Compound, Space group, Method, Remark, Result
GaAl2As2Sb, #119, PET-OMAD-S (machine-learned potential), -, unit cell volume (Z = 2) 298.1 Å³
C7H6N2S, P21/m, r2SCAN+rVV10, -, conventional cell volume 329.3 Å³; number of formula units Z 2
NaSbSe2, C2/m, MACE-MPA-0+D3(BJ) (machine-learned potential), -, unit-cell volume (Z = 2) 200.6 Å³
zirconium disilicide, #180, r2SCAN+SOC, -, unit cell volume 149.6 Å³; number of formula units Z 3
lithium metasilicate, #36, r2SCAN, -, cell volume V (Z = 4) 234.0 Å³; volume per atom 9.750 Å³
NaSbO2, C2/c, PBEsol, -, volume of the conventional unit cell 242.5 Å³; number of atoms in the cell 16; volume per atom 15.16 Å³
palladium monogermanide, #166, PBEsol, -, "volume of the unit cell (hexagonal axes, Z = 6) 205.3 Å³; volume per atom 17.11 Å³"
CdTeMoO6, P-421m, r2SCAN+D3(BJ), -, cell volume (Z = 2) 249.8 Å³
NaMg2InSe4, #40, PET-MAD-S 1.6+D3(BJ) (machine-learned potential), -, volume of the conventional unit cell 886.8 Å³; number of atoms in the cell 32
GdPd2Au, #123, r2SCAN, -, volume of the unit cell 72.52 Å³; number of atoms in the cell 4
SrCd2Au2Al2, #166, PET-OMat-S (machine-learned potential), -, cell volume (hexagonal axes) 485.2 Å³; number of atoms in the cell 21
MoNbN2, #123, PBEsol, -, volume of the conventional unit cell 40.61 Å³; number of formula units Z 1; volume per atom 10.15 Å³
PdNO2F6, #65, r2SCAN+D3(BJ), -, cell volume V (Z = 2) 242.8 Å³
Li2HgSnTe4, #31, r2SCAN+rVV10, -, unit cell volume (16 atoms) 521.6 Å³; volume per atom 32.60 Å³
Bi2TeSe2, #156, r2SCAN+rVV10, -, unit cell volume 635.4 Å³; number of formula units Z 4; volume per atom 31.77 Å³
Na2Mo3Te3O16, #5, r2SCAN, -, unit cell volume (48 atoms) 675.4 Å³
Heusler MnRh2Al, -, PET-OMat-S (machine-learned potential), -, volume of the conventional unit cell 218.4 Å³; number of atoms in the cell 16
L21 Co2TaSi, -, r2SCAN, -, unit cell volume 200.2 Å³; number of formula units Z 4
MgScLuO4, #107, PBEsol, -, unit cell volume (Z = 2) 154.1 Å³
Sr2Pt3AuSn4, #115, SOGGA, -, unit-cell volume (Z = 1) 228.2 Å³
In2PAs, #156, GFN1-xTB (tight binding), -, cell volume V 109.0 Å³; number of formula units Z 1; volume per atom 27.25 Å³
ScZn2, P63/mmc, r2SCAN+rVV10, -, cell volume V 195.9 Å³; number of atoms in the cell 12
MnAs2O7, #2, r2SCAN+U, -, unit-cell volume (Z = 2) 264.2 Å³; volume per atom 13.21 Å³
Al6GaN3As4, R3m, rVV10, -, "conventional cell volume (hexagonal axes, Z = 3) 746.4 Å³"
Cd2SeTe, #156, Stillinger-Weber (force field), -, cell volume 122.9 Å³; number of formula units Z 1; volume per atom 30.73 Å³
Y4PoTe3, #221, PET-MAD-S 1.6 (machine-learned potential), -, volume of the unit cell 238.2 Å³; number of formula units Z 1
Fe5Pt3PdNi, #99, SevenNet-l3i5 (machine-learned potential), -, unit cell volume 137.7 Å³; number of atoms in the cell 10
TiCuNiGa, #216, r2SCAN, -, cell volume 204.9 Å³; number of atoms in the cell 16
SrMg6In2, P4/mmm, HSE06, -, unit cell volume (Z = 1) 233.5 Å³; volume per atom 25.94 Å³
ordered In0.4Al0.6P, #119, PBE0, -, conventional cell volume (20 atoms) 448.2 Å³; volume per atom 22.41 Å³
Ge8SiC7, #156, GFN1-xTB (tight binding), doubtful: it relaxed to a cell whose proportions differ from the given one's by over 8%, cell volume 228.2 Å³; number of atoms in the cell 16
TiTa2Mo3, #123, r2SCAN, -, conventional cell volume (Z = 1) 98.10 Å³